DFT results

formula & symmetry & functional & remark & result \\
\hline
gadolinium oxybromide & P4/nmm & r2SCAN+rVV10 & - & magnetic moment per formula unit 0.00 μB \\
LiPtIn4 & I4/mcm & r2SCAN & - & magnetic moment per formula unit 0.00 μB \\
LiCr2IO6 & R3 & HSE06 & another spin order may be lower & magnetic moment per formula unit 6.0 μB \\
CuWO3F2 & P21/m & r2SCAN & - & total spin moment per formula unit 0.00 μB \\
NiClI & R3m & MS2 & other calculations of this phase find no net moment & magnetic moment 2.00 μB per formula unit \\
YReB2 & Pnma & r2SCAN & - & magnetic moment 0.00 μB/formula unit \\
HfTaFe4 & P-3m1 & SCAN+rVV10 & - & magnetic moment 7.73 μB per formula unit \\
NiGaSn2O6 & R3 & r2SCAN & another spin order may be lower & net magnetic moment per f.u. 1.59 Bohr magnetons \\
TaIrSi & Pnma & PBE & - & net moment per formula unit 0.00 μB \\
Cs2InPu3O12 & R-3m & r2SCAN & - & net magnetic moment 5.00 μB/formula unit \\
Zn3Se2S & Cc & r2SCAN & - & total magnetic moment per formula unit 0.00 μB \\
InCoO3 & P63/mmc & r2SCAN & another spin order may be lower & net magnetic moment 3.62 μB/formula unit \\
Ra2MnO3 & Pnma & r2SCAN+U & - & magnetic moment 0.00 μB/formula unit \\
Ruddlesden–Popper Ba3Zr2O7 & - & r2SCAN & - & total spin moment 0.00 μB per formula unit \\
Sr2IrO4 & I4/mmm & r2SCAN & - & magnetic moment 0.9 μB per formula unit \\
LiZrIrSn & F-43m & r2SCAN+rVV10 & - & net moment per formula unit 0.00 μB \\